Compound	Symmetry	Method	Result
Tl2BiP2S7	C2/c, #15	OFR2	unit cell volume (Z = 8) 2458 Å³; volume per atom 25.60 Å³
HgCd2F6	P-3m1	r2SCAN+rVV10	volume of the unit cell (Z = 1) 119.2 Å³